Computed values

[DFT-r2SCAN] Sr2In3 in Cmce: ε2^inter(0.5 eV) = 53, ε2^inter(0.75 eV) = 49, ε2^inter(1 eV) = 28, ε2^inter(1.25 eV) = 22, ε2^inter(1.5 eV) = 23, ε2^inter(2 eV) = 18
[DFT-r2SCAN] AgZr3S6 in R-3: ε2^inter(3 eV) = 7.2, ε2^inter(5 eV) = 6.8
[DFT-r2SCAN] Ca2La3 in R-3m: ε2^inter(0.5 eV) = 73, ε2^inter(0.75 eV) = 48, ε2^inter(1 eV) = 41, ε2^inter(1.25 eV) = 36, ε2^inter(1.5 eV) = 25, ε2^inter(2 eV) = 15
[DFT-r2SCAN] ScTaPd6 in P4/mmm: ε2^inter(3 eV) = 23, ε2^inter(5 eV) = 7.3